First-principles data

Crystal; Space group; System; Functional; Remark; Surface formation energy [J/m2]
Cu3GaS4; No. 121; (110) facet; r²SCAN; -; 0.6
Fe3Co7; No. 12; (510) facet; r²SCAN; -; 2.5
LiAl2B4N; R-3m; (0001) surface; r²SCAN; -; 1.1
CoPtCu; P4mm; (110) surface, 3.8 Å film; WC; doubtful: it includes the strain energy of another functional's geometry; 2.5
MnAu5Cu6; No. 71; (001) facet, 5.9 Å thin film; r²SCAN; -; 1.3
HfTi3; P63/mmc; (10-11) surface; r²SCAN; -; 2.2
RhBi3; Pnma; (101) surface, ending in Bi over Bi, Bi and Bi; r²SCAN+rVV10; -; 0.4
Na2MnP2O7; P-1; (100) surface, ending in O over MnO; r²SCAN+U; -; 0.5